Compound  Symmetry  Theory  Result
Y3PtGa3Si2  P-62m  r2SCAN  unscreened plasma energy of free electrons 3.47 eV; least unscreened plasma energy over polarisations 3.16 eV; lowest plasmon 14.98 eV; sunlight absorbed by an opaque piece 48 %; daylight through a 10 nm film 20 %; width of hyperbolic range 0.00 eV
ScTaGa  P4/nmm  r2SCAN  unscreened plasma energy of free electrons 3.66 eV; least unscreened plasma energy over polarisations 0.92 eV; lowest plasmon 16.70 eV; plasmonic quality −ε1/ε2 at 633 nm 0.22; sunlight absorbed by an opaque piece 43 %; daylight through a 10 nm film 24 %
MgPdIn2  Cmcm  r2SCAN  unscreened plasma energy of free electrons 5.98 eV; least unscreened plasma energy over polarisations 5.74 eV; lowest plasmon 11.61 eV; plasmonic quality −ε1/ε2 at 633 nm 0.29; sunlight absorbed by an opaque piece 32 %; daylight through a 10 nm film 17 %
Sc2TiMnSi2  P-4m2  r2SCAN  unscreened plasma energy of free electrons 2.47 eV; least unscreened plasma energy over polarisations 1.32 eV; lowest plasmon 16.35 eV; sunlight absorbed by an opaque piece 49 %; daylight through a 10 nm film 27 %; width of hyperbolic range 0.00 eV